Computed values

We ran r²SCAN on Ir2Ni5Zn [No. 42] and found that its zz component of the Zn electric-field-gradient tensor in its principal axis system is -1.96 ×10²¹ V/m², its asymmetry parameter of the electric field gradient at Zn is 0.76, its abs(C_Q) for Zn is 5.79 MHz and its maximum zinc nuclear quadrupole resonance (NQR) frequency is 1.59 MHz.
We ran r²SCAN on Sr2CaAl2P4 [C2/m] (at 600 K) and found that its lattice thermal conductivity is 1.9 W m-1 K-1, its isotopically pure lattice thermal conductivity is 1.9 W m-1 K-1, its lattice thermal conductivity κ_L for 100 nm grains is 1.6 W m-1 K-1, its lattice contribution to the thermal diffusivity is 1.1 mm²/s, its heat capacity at constant volume (C_v) is 1.72 MJ/(m³ K) and its heat-capacity-weighted mean anharmonic linewidth relative to frequency (%) is 3.2.